Simulation summary

crystal & space group & case & method & result \\
\hline
monoclinic In$_3$Y$_6$PN$_2$ & C2/m & in the Sc$_6$In$_3$PN$_2$ lattice & PBEsol & lowest optical phonon frequency at Γ (imaginary shown as negative) 70.14 cm-1 \\
Sr2CdAsSb & Cmc21 & +0.5% biaxial strain in the (010) plane & PET-OMat-S (machine-learned potential) & lowest optical phonon frequency at Γ (imaginary shown as negative) 49.27 cm-1 \\
monoclinic ordered In$_{0.5}$Ga$_{0.5}$Se$_{0.75}$Te$_{0.25}$ & Cm & biaxial ε$_∥$ = +1%, (100) plane & HSE06+D3(BJ) & lowest optical phonon frequency at Γ (imaginary shown as negative) 45.36 cm-1 \\
orthorhombic AlAgMg & Cmcm & - & PBEsol & lowest optical phonon frequency at Γ (imaginary shown as negative) 47.99 cm-1; total EPC strength λ 0.418; mean free path of electrons at 300 K 12.02 nm \\
monoclinic NiCuO$_2$ & C2/m & - & PBEsol & lowest optical phonon frequency at Γ (imaginary shown as negative) 125.2 cm-1 \\
monoclinic VCsSe$_2$ & C2/c & - & PET-OMat-S (machine-learned potential) & lowest optical phonon frequency at Γ (imaginary shown as negative) 32.13 cm-1 \\
Mg2CdZn2Te5 & I-4m2 & - & r2SCAN & lowest optical phonon frequency at Γ (imaginary shown as negative) 34.14 cm-1; average κ$_L$ at 300 K 6.407 W m-1 K-1; lattice thermal conductivity perpendicular to the c axis at 300 K 7.511 W m-1 K-1; lattice thermal conductivity (κ$_{xx}$ + κ$_{yy}$ + κ$_{zz}$)/3 at 300 K with one isotope per element 6.607 W m-1 K-1 \\
MgZn4Se5 & R-3m & - & SevenNet-0 (machine-learned potential) & lowest optical phonon frequency at Γ (imaginary shown as negative) -27.38 cm-1 \\
monoclinic In$_2$TlCsBr$_4$ & P2/m & - & AM05 & lowest optical phonon frequency at Γ (imaginary shown as negative) -26.57 cm-1 \\
tetragonal SnCoSm & P4/nmm & - & PET-OMat-S (machine-learned potential) & lowest optical phonon frequency at Γ (imaginary shown as negative) 71.88 cm-1 \\
trigonal dizirconium carbide (Zr$_2$C) & P-3m1 & - & HSE06 & lowest optical phonon frequency at Γ (imaginary shown as negative) 180.4 cm-1 \\
InGa3AsSb3 & Cm & - & MACE-MPA-0 (machine-learned potential) & lowest optical phonon frequency at Γ (imaginary shown as negative) 32.00 cm-1 \\